Ba₂TeO₅ [No. 5]; DFT-r2SCAN; Fröhlich α (electrons) 2.99; binding energy of the electron polaron 134 meV; polaron effective mass m*p (electron) 1.1 m_e; αh 7.86; mean LO phonon frequency ωLO 43 meV
Cu₂Ag [No. 139], (001) surface plane; DFT-r2SCAN; γ_surf 1.0 J/m^2